Calculated properties

According to r2SCAN meta-GGA, K3 O6 Sm1 Tb2 [C2/m, no. 12] (remark: 4f levels left out) has a calculated bandgap energy of 4.35 eV.

At the r2SCAN meta-GGA level, ordered Sc0.75Al0.25N [C2/m, no. 12] (+0.75% biaxial strain in the (001) plane) shows a calculated bandgap energy of 0.68 eV.

According to r²SCAN+rVV10, As3 Ca6 O1 [Cmc21, no. 36] has a calculated bandgap energy of 0.00 eV.

According to r²SCANh, ordered Ga0.75Al0.25As [Amm2, no. 38] has a calculated bandgap energy of 1.69 eV. Measurements on Ga0.75Al0.25As (alloy, F-43m) find a band gap of 1.81 eV (film, 300 K, direct, reflectivity).

According to r2SCAN meta-GGA, ReRh5Ni2 [I4/mmm] (at 4 GPa) has a calculated bandgap energy of 0.00 eV.

At the HSE06 hybrid DFT level, ZrHTeBr [R3m] shows a calculated bandgap energy of 2.01 eV.

According to revM11, Ag1 Cs1 P1 Rb1 [P21/m, no. 11] has a calculated bandgap energy of 5.92 eV.

According to DFT-LDA, the (100) surface of CsNaTe [P4/nmm] (5.2 Å film) has a calculated bandgap energy of 1.69 eV.

According to HSE06 hybrid DFT, Cs1 N1 S3 [R3m, no. 160] (remark: doubtful: the cell may not be fully relaxed) has a calculated bandgap energy of 0.86 eV.

At the HSE06 hybrid DFT level, Cd1 Pb3 S5 Sn1 [R3m, no. 160] (-0.5% uniaxial strain along [0001]) shows a calculated bandgap energy of 0.75 eV.

At the DSH level, rocksalt barium monoxide (+0.8% uniaxial strain along [001]) shows a calculated bandgap energy of 4.60 eV. Experiment gives unstrained BaO (rocksalt, Fm-3m) a band gap of 4.0 eV.

At the r2SCAN meta-GGA level, Au9 Pt4 Sc11 [Cmmm, no. 65] shows a calculated bandgap energy of 0.00 eV.

At the PBEsol+D3(BJ) level, Lu2 Se4 Sr1 [Fd-3m, no. 227] shows a calculated bandgap energy of 2.25 eV.

At the r2SCAN meta-GGA level, C1 S3 Se2 Y6 [C2/m, no. 12] shows a calculated bandgap energy of 0.00 eV.

At the HSE06 hybrid DFT level, Br5 Cl1 Cs2 Ti1 [I4mm, no. 107] (on the lattice of Cs2HfClBr5) shows a calculated bandgap energy of 2.86 eV.

At the r2SCAN meta-GGA level, Ag1 Al2 Ni1 [Imm2, no. 44] shows a calculated bandgap energy of 0.00 eV.